First-principles data

- intermetallic Mn2Al (Fd-3m): PBEsol magnetic moment per formula unit 0.00 μB
- AgBiHg2O12Ti4 (Immm): r2SCAN+rVV10 total magnetic moment 0.00 μB/formula unit
- INiO6Rb (P312): r2SCAN+U magnetic moment 0.00 μB/formula unit
- Ca2Zr3O8 (C2/m): HSE06 magnetic moment 0.00 μB/formula unit
- Mn2AlGe (manganese aluminum germanide) (I4/mmm): r2SCAN magnetic moment 0.00 μB per formula unit
- intermetallic ScTa2VRu4 (P4/mmm): PBEsol (remark: another spin order may be lower) total magnetic moment 0.94 μB/formula unit
- intermetallic Sc4In3Ga (P4/mmm): r2SCAN magnetic moment 0.00 μB per formula unit
- Mn2Ga2Ge (manganese gallium germanide) (C2/m): r2SCAN net moment per formula unit 0.00 μB